r²SCAN+U+rVV10 predicts that Sn2VF6 [C2/m] has an EFG Vzz (Sn) of -16.6 ×10²¹ V/m², a ηQ(Sn) of 0.35, an EFG Vzz (V) of 2.27 ×10²¹ V/m², a ηQ(V) of 0.25, an absolute value of eQV_zz/h at the vanadium nucleus of 2.85 MHz and a highest NQR transition frequency for V of 0.607 MHz. r2SCAN predicts that SrMg5Ir2 [Immm] has an EFG Vzz (Sr) of 7.98 ×10²¹ V/m², a ηQ(Sr) of 0.02, an absolute value of eQV_zz/h at the strontium nucleus of 58.8 MHz and a highest NQR transition frequency for Sr of 9.81 MHz. r2SCAN gives Cd3PtO2(BO3)2 [C2/m] an EFG Vzz (B) of 2.58 ×10²¹ V/m², a ηQ(B) of 0.52, an absolute value of eQV_zz/h at the boron nucleus of 2.53 MHz and a highest NQR transition frequency for B of 1.32 MHz. r2SCAN predicts that monoclinic Zr(SeO3)2 [P21/c, No. 14] has an EFG Vzz (Zr) of 2.24 ×10²¹ V/m², a ηQ(Zr) of 0.89, an absolute value of eQV_zz/h at the zirconium nucleus of 9.54 MHz, a highest NQR transition frequency for Zr of 2.57 MHz, an EFG Vzz (Se) of -36.0 ×10²¹ V/m² and a ηQ(Se) of 0.07. r2SCAN gives Pr5NiPb3 [P63/mcm] an EFG Vzz (Ni) of -0.67 ×10²¹ V/m², a ηQ(Ni) of 0.00, an absolute value of eQV_zz/h at the nickel nucleus of 2.62 MHz, a highest NQR transition frequency for Ni of 1.31 MHz, an EFG Vzz (Pb) of 29.8 ×10²¹ V/m² and a ηQ(Pb) of 0.35. r2SCAN predicts that monoclinic Ca2SnIrO6 [P21/c, No. 14] has an EFG Vzz (Ca) of -2.59 ×10²¹ V/m², a ηQ(Ca) of 0.01, an absolute value of eQV_zz/h at the calcium nucleus of 2.56 MHz, a highest NQR transition frequency for Ca of 0.548 MHz, an EFG Vzz (Sn) of -4.11 ×10²¹ V/m² and a ηQ(Sn) of 0.82. r2SCAN predicts that tetragonal Y2NiGa7 [P4mm, No. 99] has an EFG Vzz (Ni) of -0.44 ×10²¹ V/m², a ηQ(Ni) of 0.00, an absolute value of eQV_zz/h at the nickel nucleus of 1.71 MHz and a highest NQR transition frequency for Ni of 0.856 MHz. r²SCAN+rVV10 gives Ba2La3Se6 [C2/m] an EFG Vzz (Ba) of -4.71 ×10²¹ V/m², a ηQ(Ba) of 0.01, an absolute value of eQV_zz/h at the barium nucleus of 26.9 MHz and a highest NQR transition frequency for Ba of 13.4 MHz. r2SCAN predicts that tetragonal La2Ni3RhSn4 [P-4m2, No. 115] has an EFG Vzz (La) of 2.64 ×10²¹ V/m², a ηQ(La) of 0.70, an absolute value of eQV_zz/h at the lanthanum nucleus of 13.2 MHz, a highest NQR transition frequency for La of 2.67 MHz, an EFG Vzz (Rh) of -2.93 ×10²¹ V/m² and a ηQ(Rh) of 0.00. r2SCAN predicts that NiPSe [P21/c] has an EFG Vzz (Se) of 15.5 ×10²¹ V/m² and a ηQ(Se) of 0.39. r2SCAN predicts that ScTiSbO6 [P-31c] has an EFG Vzz (O) of 6.90 ×10²¹ V/m², a ηQ(O) of 0.71, an absolute value of eQV_zz/h at the oxygen nucleus of 4.27 MHz and a highest NQR transition frequency for O of 1.19 MHz. r2SCAN gives K2RhOs3O12 [R-3m] an EFG Vzz (K) of 0.11 ×10²¹ V/m², a ηQ(K) of 0.11, an absolute value of eQV_zz/h at the potassium nucleus of 0.155 MHz, a highest NQR transition frequency for K of 0.077 MHz, an EFG Vzz (Rh) of -3.83 ×10²¹ V/m² and a ηQ(Rh) of 0.08. r²SCAN+U gives CsNaNpBr6 [P-31c] an EFG Vzz (Cs) of -3.60 ×10²¹ V/m², a ηQ(Cs) of 0.00, an absolute value of eQV_zz/h at the cesium nucleus of 0.299 MHz, a highest NQR transition frequency for Cs of 0.064 MHz, an EFG Vzz (Na) of 0.104 ×10²¹ V/m² and a ηQ(Na) of 0.00. r2SCAN gives monoclinic Ca4Ni2RuC5 [C2/m, No. 12] an EFG Vzz (Ni) of 7.24 ×10²¹ V/m², a ηQ(Ni) of 0.31, an absolute value of eQV_zz/h at the nickel nucleus of 28.4 MHz, a highest NQR transition frequency for Ni of 14.4 MHz, an EFG Vzz (Ru) of -19.8 ×10²¹ V/m² and a ηQ(Ru) of 0.92. r2SCAN predicts that Na2MgSi5O12 clinopyroxene has an EFG Vzz (Mg) of -0.33 ×10²¹ V/m², a ηQ(Mg) of 0.52, an absolute value of eQV_zz/h at the magnesium nucleus of 1.59 MHz and a highest NQR transition frequency for Mg of 0.455 MHz. r2SCAN gives tetragonal LaRuIrGe2 [I-4m2, No. 119] an EFG Vzz (La) of -12.2 ×10²¹ V/m², a ηQ(La) of 0.00, an absolute value of eQV_zz/h at the lanthanum nucleus of 61.0 MHz, a highest NQR transition frequency for La of 13.1 MHz and a ηQ(Ru) of 0.00.